Computed values

r²SCAN+rVV10 gives Ba₂GeS₂Se₂ [P2₁/m] an energy above hull of 0.0 meV/atom, a cohesive energy of 4.55 eV/atom and a density of 4.66 g/cm³.
r²SCAN+rVV10 predicts that Ba₄PoSe₃ [Pmmm] has an energy above hull of 32 meV/atom, a cohesive energy of 4.66 eV/atom, a density of 5.37 g/cm³ and a formation energy with spin-orbit coupling of -2.205 eV/atom.
r²SCAN predicts that CuF [I41/amd] has an energy above hull of 244 meV/atom, a cohesive energy of 3.52 eV/atom and a density of 4.97 g/cm³.
r²SCAN+rVV10 gives ordered Ba₀.₅Ca₀.₅Te [R3̄m] an energy above hull of 25 meV/atom, a cohesive energy of 4.36 eV/atom, a density of 4.82 g/cm³ and a formation energy with spin-orbit coupling of -1.987 eV/atom.
r²SCAN predicts that strontium copper oxide (Sr₂Cu₃O₅) [Immm] has an energy above hull of 46 meV/atom, a cohesive energy of 4.61 eV/atom and a density of 5.99 g/cm³.
r²SCAN predicts that ruthenium sulfide (RuS₂) [Pnnm] has an energy above hull of 31 meV/atom, a cohesive energy of 4.74 eV/atom and a density of 5.95 g/cm³. Measurements on RuS2 (Pa-3) find a cohesive energy of 4.88 eV per atom. Measurements on RuS2 (phase not stated) find a density of 6.14 g/cm³ (powder, black precipitate from aqueous solution).
r²SCAN+rVV10 predicts that C₁₈H₁₄N₂O₃S [P1̄] has an energy above hull of 275 meV/atom, a cohesive energy of 5.16 eV/atom and a density of 1.59 g/cm³.
r²SCAN gives O₈Rb₂Si₃Zn [P1] an energy above hull of 3 meV/atom, a cohesive energy of 5.51 eV/atom and a density of 3.49 g/cm³.
r²SCAN predicts that zirconium tungsten oxide (ZrW₂O₈) [Pmn2₁] has an energy above hull of 46 meV/atom, a cohesive energy of 6.69 eV/atom, a density of 4.89 g/cm³ and a formation energy with spin-orbit coupling of -2.647 eV/atom. Experimentally, ZrW2O8 (cubic, P213) has a density of 5.21 g/cm³.
r²SCAN gives lithium rhodium neptunium selenide (Li₃Rh₂NpSe₆) [C2/m] an energy above hull of 41 meV/atom, a cohesive energy of 4.05 eV/atom, a density of 6.57 g/cm³ and a formation energy with spin-orbit coupling of -1.110 eV/atom.
r²SCAN+rVV10 predicts that C₃₀H₃₀O₄ [P1̄] has an energy above hull of 169 meV/atom, a cohesive energy of 5.03 eV/atom and a density of 1.36 g/cm³.
r²SCAN predicts that tetragonal Al₂S₃ has an energy above hull of 0.0 meV/atom, a cohesive energy of 4.45 eV/atom and a density of 2.68 g/cm³. Measurements on Al2S3 (P61) find a cohesive energy of 4.59 eV per atom (heats of formation). Measurements on Al2S3 (γ, ordered-vacancy wurtzite type, trigonal) find a density of 2.36 g/cm³.
r²SCAN+rVV10 gives C₁₈H₁₈N₂O [P1̄] an energy above hull of 170 meV/atom, a cohesive energy of 5.03 eV/atom and a density of 1.33 g/cm³.
r²SCAN+rVV10 gives Br₂ErH [R3m] (remark: 4f levels left out) an energy above hull of 0.0 meV/atom and a density of 6.37 g/cm³.
r²SCAN gives cesium potassium rhenium fluoride (CsKReF₆) [P3̄1c] an energy above hull of 43 meV/atom, a cohesive energy of 4.34 eV/atom, a density of 3.87 g/cm³ and a formation energy with spin-orbit coupling of -2.736 eV/atom.
r²SCAN gives CaLi₄O₈Si₂Sr [Pbcm] an energy above hull of 0.0 meV/atom, a cohesive energy of 5.55 eV/atom and a density of 3.26 g/cm³.
r²SCAN predicts that lead titanium oxide (PbTi₂O₆) [C2/m] has an energy above hull of 17 meV/atom, a cohesive energy of 5.77 eV/atom, a density of 6.10 g/cm³ and a formation energy with spin-orbit coupling of -2.492 eV/atom.
r²SCAN+U gives cesium nickel plutonium oxide (Cs₂NiPuO₆) [C2/m] an energy above hull of 134 meV/atom, a density of 5.71 g/cm³ and a formation energy with spin-orbit coupling of -1.981 eV/atom.
r²SCAN predicts that F₆LiRbSi [P312] has an energy above hull of 17 meV/atom, a cohesive energy of 4.75 eV/atom and a density of 2.97 g/cm³.
r²SCAN+rVV10 predicts that C15H16O4S [P-1] has an energy above hull of 205 meV/atom, a cohesive energy of 4.87 eV/atom and a density of 1.46 g/cm³.
r²SCAN+rVV10 predicts that Ba₂I₂Po [P3̄m1] has an energy above hull of 58 meV/atom, a cohesive energy of 3.91 eV/atom, a density of 5.10 g/cm³ and a formation energy with spin-orbit coupling of -1.895 eV/atom.
r²SCAN+rVV10 predicts that thallium cadmium neptunium chloride (TlCdNpCl₆) [P3̄1c] has an energy above hull of 88 meV/atom, a cohesive energy of 3.63 eV/atom, a density of 4.53 g/cm³ and a formation energy with spin-orbit coupling of -1.756 eV/atom.
r²SCAN+rVV10 gives sodium yttrium uranium telluride (Na₃Y₂UTe₆) [C2/m] an energy above hull of 2 meV/atom, a cohesive energy of 4.19 eV/atom, a density of 5.45 g/cm³ and a formation energy with spin-orbit coupling of -1.417 eV/atom.
r²SCAN+U gives CuFe2Ti3(PO4)6 [P1] an energy above hull of 33 meV/atom and a density of 3.37 g/cm³.